Compound, Space group, System, Functional, Remark, Result
CuAu-ordered InGaP2, P-4m2, Mg on Ga's site, r²SCAN with HSE06 band edges, -, transition level above valence band (0/-1) 0.04 eV; transition level below conduction band (0/-1) 1.71 eV
cristobalite-type BAsO4, I-4, As vacancy, r²SCAN with HSE06 band edges, further charges may be stable, transition level above valence band (-1/-3) 4.53 eV; transition level below conduction band (-1/-3) 2.33 eV
Hf2N2S, #71, S_N, r²SCAN with HSE06 band edges, -, transition level above valence band (-2/-3) 3.07 eV; transition level below conduction band (-2/-3) 0.13 eV
zincblende cadmium(II) telluride, #216, Vac_Cd–I_Te pair, DFT-HSE06, -, transition level above valence band (+1/-1) 0.31 eV; transition level below conduction band (+1/-1) 1.20 eV
SrIn2Se4, Fddd, "In on Se's site, site 32h at 0.02 0.25 0.59", r²SCAN+rVV10 with HSE06 band edges, further charges may be stable, transition level above valence band (+3/+1) 0.66 eV; transition level below conduction band (+3/+1) 1.89 eV; transition level below conduction band (+1/0) 0.77 eV; transition level above valence band (0/-1) 2.07 eV; transition level below conduction band (0/-1) 0.48 eV
KH, Fm-3m, Nd on K's site, r²SCAN with HSE06 band edges, 4f levels left out, transition level above valence band (+2/+1) 2.42 eV; transition level below conduction band (+2/+1) 2.08 eV; transition level above valence band (+1/0) 3.49 eV; transition level below conduction band (+1/0) 1.01 eV; transition level above valence band (0/-1) 4.38 eV; transition level below conduction band (0/-1) 0.12 eV
Mg2SiO4 (dimagnesium silicate), #36, "Li_Mg, Wyck. 4a, frac. coords. 0 0.36 0.17", DD-RSH-CAM, further charges may be stable, transition level above valence band (0/-1) 2.14 eV; transition level below conduction band (0/-1) 6.56 eV
Cs2ZrF6 (caesium hexafluorozirconate), #164, Cr_Zr, DFT-HSE06, -, transition level above valence band (+1/0) 1.83 eV; transition level below conduction band (+1/0) 7.38 eV; transition level above valence band (0/-1) 4.37 eV; transition level below conduction band (0/-1) 4.84 eV; transition level above valence band (-1/-2) 8.75 eV; transition level below conduction band (-1/-2) 0.47 eV
SrZn2(AsO4)2, #14, Li_Sr, DD-RSH-CAM, -, transition level above valence band (+1/0) 2.54 eV; transition level below conduction band (+1/0) 5.16 eV; transition level above valence band (0/-1) 2.70 eV; transition level below conduction band (0/-1) 5.00 eV
YBS3O12, #15, "Vac_O, 8f site at (0.15, 0.15, 0.32)", DD-RSH-CAM, -, transition level above valence band (+2/0) 3.66 eV; transition level below conduction band (+2/0) 6.94 eV
4H-carborundum, -, N_i–C_Si pair, DFT-r2SCAN, C_Si–N_i(+1) can rearrange into a lower defect; the host may rearrange around C_Si–N_i(+1); C_Si–N_i(0) can rearrange into a lower defect; C_Si–N_i can rearrange into a lower defect, transition level above valence band (+1/0) 1.14 eV
PrOBr, P4/nmm, Br vacancy, DD-RSH-CAM, 4f levels left out, transition level above valence band (+1/0) 4.93 eV; transition level below conduction band (+1/0) 1.49 eV; transition level above valence band (0/-1) 5.45 eV; transition level below conduction band (0/-1) 0.97 eV
Ba3Sr4O7, #71, "K_Ba, 4i Wyckoff site with reduced coordinates (0, 0, 0.15)", r²SCAN with HSE06 band edges, further charges may be stable, transition level above valence band (0/-1) 0.57 eV; transition level below conduction band (0/-1) 3.29 eV
Mg2In2Se5, P-3m1, interstitial H, DD-RSH-CAM, -, transition level above valence band (+1/-1) 1.66 eV; transition level below conduction band (+1/-1) 0.21 eV
ordered Hf0.5Ti0.5O2, #13, Cr_Hf, DFT-HSE06, further charges may be stable, transition level above valence band (+2/+1) 0.76 eV; transition level below conduction band (+2/+1) 4.07 eV; transition level above valence band (+1/0) 1.06 eV; transition level below conduction band (+1/0) 3.77 eV; transition level above valence band (0/-1) 1.46 eV; transition level below conduction band (0/-1) 3.37 eV
ordered AgIn0.5Al0.5Se2, #82, H_i, r²SCAN+rVV10 with HSE06 band edges, -, transition level above valence band (+1/-1) 1.26 eV; transition level below conduction band (+1/-1) 0.34 eV
CaY2S4, Pnma, "F on S's site, site 4c at 0.03 0.25 0.88", DFT-HSE06, further charges may be stable, transition level above valence band (+1/0) 2.43 eV; transition level below conduction band (+1/0) 0.03 eV
ZnInGaO4 (IGZO), #160, K_In, DD-RSH-CAM, further charges may be stable, transition level above valence band (-1/-2) 2.40 eV; transition level below conduction band (-1/-2) 2.07 eV
Ag8GeS6, Pna21, "F on S's site, site 4a at 0.24 0.73 0.11", r²SCAN with HSE06 band edges, -, transition level above valence band (+1/0) 1.52 eV; transition level below conduction band (+1/0) 0.01 eV
CdZn2Te3, #9, "F_Te, Wyck. 4a, frac. coords. 0.13 0.26 0.87", r²SCAN+rVV10 with HSE06 band edges, -, transition level above valence band (+1/-1) 1.11 eV; transition level below conduction band (+1/-1) 0.90 eV
Ge3Te2Se, #164, Vac_Se, DFT-HSE06, further charges may be stable, transition level above valence band (+2/0) 0.22 eV; transition level below conduction band (+2/0) 0.21 eV
monoclinic hafnium(IV) oxide, -, S_O–Al_Hf pair, PBE0, Al_Hf–S_O(+7) has rearranged away from the named sites; the host may rearrange around Al_Hf–S_O(+7); Al_Hf–S_O(+7) may not be converged; the host may rearrange around Al_Hf–S_O(+5); Al_Hf–S_O(+5) may not be converged; a level of Al_Hf–S_O may be missing, transition level above valence band (+7/+5) 0.97 eV
CuZn3InS5, P1, "N on S's site, site 1a at 0.37 0.41 0.8", r²SCAN with HSE06 band edges, further charges may be stable, transition level above valence band (0/-1) 0.33 eV; transition level below conduction band (0/-1) 1.85 eV
ordered CdSiAs0.5P1.5, #5, Vac_Cd, DD-RSH-CAM, -, transition level above valence band (-1/-2) 0.57 eV; transition level below conduction band (-1/-2) 1.36 eV
Tl3Cu3Ta2S8, #5, "N_S, Wyckoff 4c, x = 0.17, y = 1.0, z = 0.93", r²SCAN+rVV10 with HSE06 band edges, further charges may be stable, transition level above valence band (0/-1) 0.43 eV; transition level below conduction band (0/-1) 2.19 eV
Nb2S9, #2, "F_S, 2i Wyckoff site with reduced coordinates (0.4, 0.09, 0.21)", r²SCAN+rVV10 with HSE06 band edges, -, transition level above valence band (+1/0) 0.06 eV; transition level below conduction band (+1/0) 1.98 eV; transition level above valence band (0/-1) 0.70 eV; transition level below conduction band (0/-1) 1.34 eV
non-crystalline AlN (atomic ratio Al:N = 50:50), -, "Al_i, arithmetic mean over sites", DFT-HSE06, this method failed its lab check in oxides; a learned potential made the glass, transition level above valence band (+3/+2) 2.19 eV; transition level below conduction band (+3/+2) 1.33 eV; transition level above valence band (+2/+1) 1.93 eV; transition level below conduction band (+2/+1) 1.59 eV
BaSb2F12, P-1, Ge on Sb's site, DFT-HSE06, further charges may be stable, transition level above valence band (0/-1) 2.43 eV; transition level below conduction band (0/-1) 4.96 eV
CuScHfSe4, #74, "Vac_Se, 8i Wyckoff site with reduced coordinates (0.24, 0.25, 0.01)", DFT-HSE06, further charges may be stable, transition level above valence band (+2/+1) 0.57 eV; transition level below conduction band (+2/+1) 0.02 eV; transition level above valence band (+1/0) 0.59 eV; transition level below conduction band (+1/0) 0.00 eV
monoclinic zirconium(IV) oxide, -, H_i–Nb_Zr pair, DFT-HSE06, -, transition level above valence band (-1/-2) 4.76 eV; transition level below conduction band (-1/-2) 0.45 eV
Sb2Te3 (diantimony tritelluride), #12, "I_Te, 4i Wyckoff site with reduced coordinates (0.43, 0, 0.14)", DFT-HSE06, -, transition level above valence band (+1/0) 0.52 eV; transition level below conduction band (+1/0) 0.00 eV
Ga4SnO7, #31, H_i, DFT-HSE06, -, transition level above valence band (+1/-1) 3.22 eV; transition level below conduction band (+1/-1) 0.68 eV